{"formula": "V2CrRh", "sg": "P4/mmm", "xc": "r²SCAN+SOC", "magneto-crystalline anisotropy energy density K_MCA [MJ/m³]": 0.21, "magnetocrystalline energy [meV per magnetic atom]": 0.024, "magnetic anisotropy field HK [T]": 2.3, "magnetic hardness parameter κ": 2.19, "theoretical (BH)_max [kJ/m³]": 11, "net spin magnetization [T]": 0.24}